ordered Cs0.5Na0.5Sb in Pnma by r²SCAN+rVV10 → Sb 5s contribution to N(EF) in states per eV per Sb atom 0.024, Sb 5p contribution to N(EF) in states per eV per Sb atom 0.26
GeRh4SnZn2 in P4/mmm by r²SCAN → Rh 4d contribution to N(EF) in states per eV per Rh atom 0.38, Zn 3d contribution to N(EF) in states per eV per Zn atom 0.009, Sn 5s contribution to N(EF) in states per eV per Sn atom 0.033, Sn 5p contribution to N(EF) in states per eV per Sn atom 0.23, Ge 4s contribution to N(EF) in states per eV per Ge atom 0.056, Ge 4p contribution to N(EF) in states per eV per Ge atom 0.18
BaY4In5 in P4/mmm by r²SCAN → Ba 5d contribution to N(EF) in states per eV per Ba atom 0.72, Y 4d contribution to N(EF) in states per eV per Y atom 0.73, In 5s contribution to N(EF) in states per eV per In atom 0.060, In 5p contribution to N(EF) in states per eV per In atom 0.30
La2P4ScY in P2/m by r²SCAN → La 5d contribution to N(EF) in states per eV per La atom 0.068, La 4f contribution to N(EF) in states per eV per La atom 0.018, Y 4d contribution to N(EF) in states per eV per Y atom 0.053, Sc 3d contribution to N(EF) in states per eV per Sc atom 0.052, P 3p contribution to N(EF) in states per eV per P atom 0.063
CoGa2Hf in I4mm by r²SCAN → Hf 5d contribution to N(EF) in states per eV per Hf atom 0.44, Co 3d contribution to N(EF) in states per eV per Co atom 0.74, Ga 4s contribution to N(EF) in states per eV per Ga atom 0.012, Ga 4p contribution to N(EF) in states per eV per Ga atom 0.18
TaNbW2S8 in Pmm2 by r²SCAN+rVV10 → Ta 5d contribution to N(EF) in states per eV per Ta atom 0.83, Nb 4d contribution to N(EF) in states per eV per Nb atom 0.94, W 5d contribution to N(EF) in states per eV per W atom 0.74, S 3p contribution to N(EF) in states per eV per S atom 0.12
CaCu2O7Sr2Tl in P4/mmm by r²SCAN → Tl 6s contribution to N(EF) in states per eV per Tl atom 0.006, Tl 6p contribution to N(EF) in states per eV per Tl atom 0.006, Sr 4d contribution to N(EF) in states per eV per Sr atom 0.006, Ca 3d contribution to N(EF) in states per eV per Ca atom 0.004, Cu 3d contribution to N(EF) in states per eV per Cu atom 0.38, O 2p contribution to N(EF) in states per eV per O atom 0.13
CoGe2Zr2 in C2/m by r²SCAN → Zr 4d contribution to N(EF) in states per eV per Zr atom 0.51, Co 3d contribution to N(EF) in states per eV per Co atom 0.51, Ge 4s contribution to N(EF) in states per eV per Ge atom 0.006, Ge 4p contribution to N(EF) in states per eV per Ge atom 0.092